DFT results

compound; space group; system; theory; work of cleavage [meV Å⁻²]; direction-averaged surface stress (tensile positive) [N/m]
monoclinic silver chromium thiophosphate(100) surface; P2/c; top layer S, then 2 S; r²SCAN+rVV10; 17.8; 0.0
monoclinic Nb₂PdSe₂S₄(201̄) surface; C2/m; top layer S, then Se; r²SCAN+rVV10; 24.8; 0.1
monoclinic V₂Te₃(201̄) surface; C2/m; top layer Te, then Te and Te; r²SCAN+rVV10; 20.5; 0.1
sudovikovite (platinum diselenide); -; (0001)-oriented surface, top layer Se, then Pt; r²SCAN+rVV10; 24.6; 0.7
trigonal Mg₂Ga₂Se₃S₂(0001) surface; P3̄m1; top layer Se, then Ga; r²SCAN+rVV10; 15.9; 0.0